First-principles data

| Crystal | Space group | Functional | Result |
|---|---|---|---|
| Cd5SSe2Te2 | R3m | Stillinger-Weber (force field) | volume of the conventional unit cell (hexagonal axes) 884.1 Å³; number of formula units Z 3; volume per atom 29.47 Å³ |
| Li2AuIn | F-43m | PET-OMAD-S (machine-learned potential) | unit cell volume 266.4 Å³; number of atoms in the cell 16 |
| cuprite (red copper oxide) | - | vdW-DF-C09 | cell volume V (6 atoms) 76.52 Å³ |
| SrPbTi2O6 | I-42m | SevenNet-l3i5 (machine-learned potential) | unit cell volume 247.3 Å³; number of formula units Z 2 |
| Rb2Li3GaS4 | Ibam | r2SCAN meta-GGA | unit cell volume 888.4 Å³; number of atoms in the cell 40 |
| Sn2GeS5Se | P3m1 | r2SCAN+rVV10 | unit cell volume 202.5 Å³; number of formula units Z 1 |
| HfNbGe2Si2 | C2 | PET-OMat-S (machine-learned potential) | unit cell volume (12 atoms) 195.6 Å³ |
| HfTiNi4Si4 | Cmmm | MACE-MPA-0 (machine-learned potential) | cell volume V (20 atoms) 267.6 Å³ |
| In3AlGaN5 | Cm | DFT (PBEsol) | cell volume V 269.8 Å³; number of atoms in the cell 20 |
| SbTe3 | R-3m | r2SCAN+rVV10 | volume of the unit cell (hexagonal axes) 797.0 Å³; number of formula units Z 6; volume per atom 33.21 Å³ |
| Au9Ag2CuIn3 | P3m1 | rev-vdW-DF2 | unit cell volume 303.3 Å³; number of formula units Z 1 |
| LaAuO | R-3m | r2SCAN+rVV10 | unit-cell volume (hexagonal axes) 378.9 Å³; number of atoms in the cell 18 |
| Hf3Ge2SiN8 | Pm | AM05 | cell volume V (Z = 1) 198.4 Å³ |
| La4AsN3 | Pm-3m | DFT (PBE) | unit-cell volume 174.3 Å³; number of atoms in the cell 8 |
| MoRu3Al2 | Cmmm | HSEsol | volume of the conventional unit cell (Z = 2) 160.9 Å³; volume per atom 13.41 Å³ |
| K2PbOTe | P-1 | r2SCAN meta-GGA | unit cell volume (20 atoms) 694.0 Å³; volume per atom 34.70 Å³ |
| Na2Tl3MnS4 | P1 | r2SCAN meta-GGA | volume of the conventional unit cell (Z = 1) 260.0 Å³ |
| CuAuIn2Te4 | P-42m | r2SCAN+rVV10 | volume of the conventional unit cell 505.1 Å³; number of formula units Z 2 |
| CaAuCu | Imm2 | OFR2 | cell volume (12 atoms) 236.3 Å³ |
| Mg2MnSnO6 | P63/mcm | r2SCAN+U+rVV10 | cell volume (Z = 2) 229.8 Å³ |
| Y2TaNbN4O2 | Pm | r2SCAN meta-GGA | unit cell volume 130.3 Å³; number of formula units Z 1 |
| BaAu3Si | Pm-3m | r2SCAN meta-GGA | volume of the unit cell (Z = 1) 121.8 Å³; volume per atom 24.35 Å³ |
| CuZn2AlTe4 | I-4 | r2SCAN meta-GGA | unit-cell volume (Z = 2) 447.0 Å³ |
| In2Sc3N5 | R-3m | DFT (PBEsol) | cell volume (hexagonal axes) 352.2 Å³; number of formula units Z 3 |